First-principles data

MnNi₅Pd₂ [Immm, no. 71] | PBE | unit cell volume (16 atoms) 198.7 Å³
LaNiGe [Pnma] | r²SCAN | cell volume 233.9 Å³ | number of formula units Z 4 | volume per atom 19.49 Å³
VPt [P4/mmm] | r²SCAN | cell volume V (Z = 1) 27.99 Å³
TiSbO₂ [C2/c, no. 15] | r2SCAN+U | volume of the conventional unit cell 2634 Å³ | number of formula units Z 40
BaTiSe3 [P63/mmc] | PET-OMat-S (machine-learned potential) | conventional cell volume 263.6 Å³ | number of formula units Z 2
sodium lanthanum titanate (NaLaTi₂O₆) [P4/mmm, no. 123] | PBEsol | conventional cell volume (Z = 1) 115.6 Å³
Na₂LaYS₄ [P2/m, no. 10] | HSE06 | cell volume 192.6 Å³ | number of atoms in the cell 8
Ta₂Mn₃Si [R3̄m, no. 166] | PBEsol | unit cell volume (hexagonal axes, 18 atoms) 233.1 Å³